First-principles data

| Formula | Space group | Method | Remark | Result |
|---|---|---|---|---|
| HgCa2O2I2 | C2/m, monoclinic | DFT-PBEsol | - | volume of the conventional unit cell 325.7 Å³; number of formula units Z 2 |
| B2 AuLu | Pm-3m, cubic | DFT-r2SCAN | - | volume of the conventional unit cell (2 atoms) 43.07 Å³ |
| ZnZr2C | P63/mmc, hexagonal | DFT-r2SCAN | - | cell volume V (Z = 2) 136.7 Å³ |
| BiLaBaCl8 | C2, monoclinic | MACE-MPA-0 (machine-learned potential) | - | conventional cell volume (Z = 2) 596.2 Å³ |
| ordered Mg0.5Zn0.5O | Pmn21, orthorhombic | MACE-MPA-0+D3(BJ) (machine-learned potential) | - | cell volume V 95.81 Å³; number of atoms in the cell 8; volume per atom 11.98 Å³ |
| ordered Cs2Rb0.5Na0.5As | Amm2, orthorhombic | DFT-PBEsol | - | unit cell volume 663.5 Å³; number of atoms in the cell 16; volume per atom 41.47 Å³ |
| ZrSnO4 | Pnc2 | rigid-ion Morse (force field) | - | volume of the unit cell 147.0 Å³; number of formula units Z 2 |
| GaCuSr | P63/mmc, hexagonal | DFT-HSE06 | - | unit cell volume (6 atoms) 148.0 Å³; volume per atom 24.67 Å³ |
| Rb2Pd3ThS6 | Fmmm | r²SCAN+rVV10 | - | volume of the conventional unit cell 2414 Å³; number of atoms in the cell 96 |
| Al2Ga2InP5 | C2221, orthorhombic | SevenNet-0 (machine-learned potential) | - | unit cell volume 873.3 Å³; number of formula units Z 4 |
| RuFe3Be4Si4 | Imm2, orthorhombic | DFT-PBEsol | doubtful: it relaxed to a cell whose proportions differ from the given one's by over 8% | volume of the unit cell (24 atoms) 238.9 Å³ |
| Zr2Se3S | Cm, monoclinic | PBE+D3(BJ) | - | conventional cell volume 285.2 Å³; number of formula units Z 2; volume per atom 23.77 Å³ |